Calculated properties

With r2SCAN+rVV10 and r2SCAN, we obtain for MgCd3Te4 (space group P-43m) an elastic constant C11 of 52.2 GPa, an elastic constant C12 of 36.5 GPa and an elastic constant C44 of 19.0 GPa.
With r2SCAN+rVV10, we obtain for Cu2WTe4 (space group I-42m) an elastic constant C11 of 69.5 GPa, an elastic constant C12 of 15.3 GPa, an elastic constant C13 of 12.0 GPa, an elastic constant C33 of 33.3 GPa, an elastic constant C44 of 13.0 GPa and an elastic constant C66 of 25.8 GPa.
With r2SCAN+rVV10, we obtain for Sr3Ir (space group Cmcm) an elastic constant C44 of 9.7 GPa, an elastic constant C55 of 18.2 GPa and an elastic constant C66 of 15.7 GPa.
With r2SCAN meta-GGA, we obtain for In7Cr9S24 (space group Cm) an elastic constant C46 of 9.4 GPa.
Calculations on olivine-type NiPO4 with r2SCAN+U yield an elastic constant C44 of 45.4 GPa, an elastic constant C55 of 57.7 GPa and an elastic constant C66 of 62.1 GPa.
Calculations on AcOBr (space group P4/nmm) with r2SCAN meta-GGA yield an elastic constant C11 of 121 GPa, an elastic constant C12 of 43.2 GPa, an elastic constant C13 of 40.3 GPa, an elastic constant C33 of 51.8 GPa, an elastic constant C44 of 31.0 GPa and an elastic constant C66 of 52.2 GPa.
Calculations on Ti4CuAg (space group P4/mmm) with r2SCAN meta-GGA yield an elastic constant C11 of 209 GPa, an elastic constant C12 of 57.3 GPa, an elastic constant C13 of 113 GPa, an elastic constant C33 of 161 GPa, an elastic constant C44 of 85.7 GPa and an elastic constant C66 of 34.8 GPa.
With r2SCAN meta-GGA, we obtain for La-123 (Ba2LaCu3O7) an elastic constant C44 of 59.9 GPa, an elastic constant C55 of 47.7 GPa and an elastic constant C66 of 83.8 GPa.
With r2SCAN meta-GGA, we obtain for Nb2Ni3S8 (space group Pbam) an elastic constant C11 of 42.3 GPa, an elastic constant C12 of 14.6 GPa, an elastic constant C13 of 12.1 GPa, an elastic constant C22 of 69.0 GPa, an elastic constant C23 of 15.6 GPa and an elastic constant C33 of 179 GPa.
Calculations on AgS2 (space group Pa-3) with r2SCAN meta-GGA yield an elastic constant C11 of 92.1 GPa, an elastic constant C12 of 51.3 GPa and an elastic constant C44 of 21.8 GPa.
Calculations on C24H18CuN8O2 (space group P-1) with r2SCAN+rVV10 yield an elastic constant C24 of 3.5 GPa, an elastic constant C25 of 0.2 GPa, an elastic constant C26 of 0.3 GPa, an elastic constant C34 of 13.7 GPa, an elastic constant C35 of -3.2 GPa and an elastic constant C36 of -2.5 GPa.
Calculations on CaAgZnSi2 (space group I-4m2) with r2SCAN meta-GGA yield an elastic constant C11 of 149 GPa, an elastic constant C12 of 36.5 GPa, an elastic constant C13 of 49.2 GPa, an elastic constant C33 of 173 GPa, an elastic constant C44 of 57.0 GPa and an elastic constant C66 of 32.9 GPa.